DFT results

Within r²SCAN, Zr3Co3Ga (Cmcm) is found to have a density of electronic states at ε$_F$ of 0.68 per eV per atom.
triclinic LiZnBO$_3$ (P$\bar{1}$) was studied in GGA-PBEsol, where its theoretical largest energy gap near the Fermi level equals 3.574 eV and its theoretical ε(lowest unoccupied) − ε(highest occupied) equals 3.574 eV.